r2SCAN predicts that tetragonal GaAg4Mg5 (space group P4/mmm) (remark: metallic, and in good metals electrons carry most of the heat) has a bulk over shear modulus of 2.62, a longitudinal sound speed of 4.21 km/s, a transverse sound speed of 2.12 km/s, a mean sound speed of 2.37 km/s, a Debye temperature of 269 K and a minimum lattice thermal conductivity of 0.68 W/(m K). r2SCAN gives Pd8Ga2As (space group C2/m) an absorption of a small sphere in water (400 to 700 nm) of 18 μm²/μm³ and an absorption of a small sphere in water (700 to 1350 nm) of 5.7 μm²/μm³. r2SCAN predicts that monoclinic Ga2Mn3Li4Te9 (space group C2) has an energy of formation of -0.66 eV/atom. r2SCAN gives orthorhombic InPd4Ge (space group Pnma) a shear modulus of 25 GPa and a Young's modulus of 69 GPa. MS1 gives rhombohedral Ti2LaNaO6 (space group R3) (remark: doubtful) a mean electron mass of 0.80 m_e. HSE06 predicts that cubic Au3Er3Sb4 (space group I-43d) (remark: 4f levels left out) has a computed band gap of 0.96 eV. r2SCAN+U gives Li6Co2O7 (space group P-1) an electron density of states mass of 6.4 m_e, an effective density of conduction states at 300 K of 4e+20 per cm³, a distance to the next conduction band of its spin of 0.44 eV, a hole mass of 3.7 m_e, a hole density of states mass of 6.3 m_e and an effective density of valence states at 300 K of 3.9e+20 per cm³. r2SCAN gives monoclinic AgYSeS (space group P2_1) an elastic constant (C11) of 91.2 GPa, an elastic constant (C12) of 47.2 GPa, an elastic constant (C13) of 46.8 GPa, an elastic constant (C22) of 102 GPa, an elastic constant (C23) of 51.9 GPa and an elastic constant (C33) of 100 GPa. r2SCAN+rVV10 predicts that monoclinic Ta2ZrSe6 (space group C2/m) has a states at the Fermi level per eV per atom of its element (Zr 4d) of 0.48, a states at the Fermi level per eV per atom of its element (Ta 5d) of 1.24 and a states at the Fermi level per eV per atom of its element (Se 4p) of 0.18. r2SCAN with HSE06 band edges predicts that the Mo8P5/InAs (001) metal-semiconductor junction (remark: this method failed its lab check) has an electron barrier of -0.30 eV and a hole barrier of 0.55 eV. HSE06 gives triclinic MnSO4 (space group P-1) a computed least direct gap of 4.81 eV. r2SCAN with HSE06 band edges predicts that a vanadium dopant on a Mg site in monoclinic Mg6Se5S (space group C2/m) (site 4i at 0.26 0 0.75, in the growth that favours it most) has a formation energy with Fermi level at valence band top (charge +3) of -0.55 eV, a formation energy with Fermi level at valence band top (charge +2) of -0.80 eV, a formation energy with Fermi level at valence band top (charge +1) of -0.65 eV, a formation energy with Fermi level at valence band top (charge 0) of 0.36 eV and a formation energy with Fermi level at valence band top (charge -1) of 3.76 eV.